AuAl (P63/mmc) by DFT (r2SCAN) → volume of the unit cell (4 atoms) 73.32 Å³, volume per atom 18.33 Å³
RuIrNiAl₃ (P4mm) by MACE-MPA-0 (machine-learned potential) → cell volume V (6 atoms) 78.80 Å³